Formula & Symmetry & Theory & Result \\
\hline
Tl$_2$SrO$_2$ & R$\bar{3}$m, No. 166 & r2SCAN+rVV10 & effective hole mass parallel to the ab plane 1.1 mₑ; m$_h$* (∥ c) 0.61 mₑ \\
BaPdO$_3$ & P6$_3$/mmc, No. 194 & PBEsol+U & effective mass of electrons 0.96 mₑ \\
Y$_2$AgAu$_4$Ga$_3$ & P$\bar{4}$m2, No. 115 & r²SCAN & avg. Bader charge (Y) 1.83 e; avg. Bader charge (Ag) -0.15 e; avg. Bader charge (Au) -1.09 e; avg. Bader charge (Ga) 0.28 e \\
C$_{18}$H$_{32}$CdN$_6$O$_6$S$_2$ & P$\bar{1}$, No. 2 & r2SCAN+rVV10 & C 2p PDOS per atom integrated over occupied states 2.9; centroid of the occupied C 2p PDOS (E$_{VBM}$ = 0) -5.04 eV; O 2p PDOS per atom integrated over occupied states 4.9; centroid of the occupied O 2p PDOS (E$_{VBM}$ = 0) -3.15 eV; S 3p PDOS per atom integrated over occupied states 1.5; centroid of the occupied S 3p PDOS (E$_{VBM}$ = 0) -6.89 eV \\
Dy6SeO12 & R-3 & r²SCAN & volume 13.1 A^3/atom \\
Pd$_8$Te$_2$Se & C2/m, No. 12 & r²SCAN & reflectance (λ = 450 nm) 50 %; reflectance (λ = 550 nm) 52 %; reflectance (λ = 633 nm) 53 %; reflectance (λ = 650 nm) 53 % \\
Cs3KMn2Br9 & P-3m1 & r2SCAN+U+rVV10 & calculated band gap in the semiconducting spin channel 3.84 eV \\
CsNdSb$_4$O$_{12}$ & P$\bar{3}$1m, No. 162 & r²SCAN & ρ 5.47 g/cm^3; energy above the convex hull of competing phases -18 meV per atom \\